{"formula": "tetragonal LaPt2SnSi", "sg": "P4/nmm", "xc": "r2SCAN meta-GGA", "absorption cross section per unit volume of a small sphere in water from 400 to 700 nm [μm²/μm³]": 20, "absorption cross section per unit volume of a small sphere in water from 700 to 1350 nm [μm²/μm³]": 7.4}
{"formula": "monoclinic SrZn3Ga2", "sg": "C2/m", "xc": "r2SCAN meta-GGA", "absorption cross section per unit volume of a small sphere in water from 400 to 700 nm [μm²/μm³]": 12, "absorption cross section per unit volume of a small sphere in water from 700 to 1350 nm [μm²/μm³]": 4.8}
{"formula": "SrIn5Ga2", "sg": "Immm", "xc": "r2SCAN meta-GGA", "absorption cross section per unit volume of a small sphere in water from 400 to 700 nm [μm²/μm³]": 7.5, "absorption cross section per unit volume of a small sphere in water from 700 to 1350 nm [μm²/μm³]": 2.7}
{"formula": "tetragonal Pa2CoC2", "sg": "I4/mmm", "xc": "r2SCAN meta-GGA", "absorption cross section per unit volume of a small sphere in water from 400 to 700 nm [μm²/μm³]": 11, "absorption cross section per unit volume of a small sphere in water from 700 to 1350 nm [μm²/μm³]": 4.8}
{"formula": "hexagonal ZrMn6Ge6", "sg": "P6/mmm", "xc": "r2SCAN meta-GGA", "absorption cross section per unit volume of a small sphere in water from 400 to 700 nm [μm²/μm³]": 12, "absorption cross section per unit volume of a small sphere in water from 700 to 1350 nm [μm²/μm³]": 3.6}
{"formula": "NbPtSi", "sg": "P-62m", "xc": "r2SCAN meta-GGA", "absorption cross section per unit volume of a small sphere in water from 400 to 700 nm [μm²/μm³]": 13, "absorption cross section per unit volume of a small sphere in water from 700 to 1350 nm [μm²/μm³]": 4.6}
{"formula": "Y3RhZn8", "sg": "R3m", "xc": "r2SCAN meta-GGA", "absorption cross section per unit volume of a small sphere in water from 400 to 700 nm [μm²/μm³]": 16, "absorption cross section per unit volume of a small sphere in water from 700 to 1350 nm [μm²/μm³]": 5.1}
{"formula": "cubic Sc2PdCu", "sg": "Fm-3m", "xc": "r2SCAN meta-GGA", "absorption cross section per unit volume of a small sphere in water from 400 to 700 nm [μm²/μm³]": 29, "absorption cross section per unit volume of a small sphere in water from 700 to 1350 nm [μm²/μm³]": 7.6}
{"formula": "rhombohedral Y8GeAs3Te3", "sg": "R-3m", "xc": "r²SCAN+rVV10", "absorption cross section per unit volume of a small sphere in water from 400 to 700 nm [μm²/μm³]": 12, "absorption cross section per unit volume of a small sphere in water from 700 to 1350 nm [μm²/μm³]": 13}
{"formula": "tetragonal ordered In0.5Ga2.5Sn2", "sg": "P4/mmm", "xc": "r2SCAN meta-GGA", "absorption cross section per unit volume of a small sphere in water from 400 to 700 nm [μm²/μm³]": 3.3, "absorption cross section per unit volume of a small sphere in water from 700 to 1350 nm [μm²/μm³]": 0.79}
{"formula": "tetragonal Hf2FeZn", "sg": "P4/mmm", "xc": "r2SCAN meta-GGA", "absorption cross section per unit volume of a small sphere in water from 400 to 700 nm [μm²/μm³]": 12, "absorption cross section per unit volume of a small sphere in water from 700 to 1350 nm [μm²/μm³]": 6.0}
{"formula": "L12 PuPd3", "xc": "r2SCAN meta-GGA", "absorption cross section per unit volume of a small sphere in water from 400 to 700 nm [μm²/μm³]": 6.3, "absorption cross section per unit volume of a small sphere in water from 700 to 1350 nm [μm²/μm³]": 7.1}
{"formula": "CaAu2Bi", "sg": "Amm2", "xc": "r2SCAN meta-GGA", "absorption cross section per unit volume of a small sphere in water from 400 to 700 nm [μm²/μm³]": 19, "absorption cross section per unit volume of a small sphere in water from 700 to 1350 nm [μm²/μm³]": 5.5}
{"formula": "orthorhombic ScZrNi2Al4", "sg": "Amm2", "xc": "r2SCAN meta-GGA", "absorption cross section per unit volume of a small sphere in water from 400 to 700 nm [μm²/μm³]": 16, "absorption cross section per unit volume of a small sphere in water from 700 to 1350 nm [μm²/μm³]": 4.1}
{"formula": "rhombohedral La2Co3Sn", "sg": "R-3m", "xc": "r2SCAN meta-GGA", "absorption cross section per unit volume of a small sphere in water from 400 to 700 nm [μm²/μm³]": 13, "absorption cross section per unit volume of a small sphere in water from 700 to 1350 nm [μm²/μm³]": 5.4}
{"formula": "V3Zn2N", "sg": "P4132", "xc": "r2SCAN meta-GGA", "absorption cross section per unit volume of a small sphere in water from 400 to 700 nm [μm²/μm³]": 13, "absorption cross section per unit volume of a small sphere in water from 700 to 1350 nm [μm²/μm³]": 4.0}
{"formula": "MgCo4Si6", "sg": "I-42m", "xc": "r2SCAN meta-GGA", "absorption cross section per unit volume of a small sphere in water from 400 to 700 nm [μm²/μm³]": 8.2, "absorption cross section per unit volume of a small sphere in water from 700 to 1350 nm [μm²/μm³]": 6.0}
{"formula": "Pd7O8", "sg": "Pm-3", "xc": "r2SCAN meta-GGA", "absorption cross section per unit volume of a small sphere in water from 400 to 700 nm [μm²/μm³]": 18, "absorption cross section per unit volume of a small sphere in water from 700 to 1350 nm [μm²/μm³]": 4.6}
{"formula": "orthorhombic TaFeRuIr", "sg": "Pmmm", "xc": "r2SCAN meta-GGA", "absorption cross section per unit volume of a small sphere in water from 400 to 700 nm [μm²/μm³]": 7.7, "absorption cross section per unit volume of a small sphere in water from 700 to 1350 nm [μm²/μm³]": 4.3}
{"formula": "Sr2PdZnN", "sg": "P21/m", "xc": "r2SCAN meta-GGA", "absorption cross section per unit volume of a small sphere in water from 400 to 700 nm [μm²/μm³]": 20, "absorption cross section per unit volume of a small sphere in water from 700 to 1350 nm [μm²/μm³]": 11}